rock-salt lead selenide by DFT-PBEsol → average κ_L at room temperature 1.996 W/(m K), direction-averaged lattice contribution to the thermal conductivity at room temperature with every element isotopically pure 2.007 W/(m K); vs measured: thermal conductivity = 1.7 W/(m K) (cubic, single crystal, 300 K)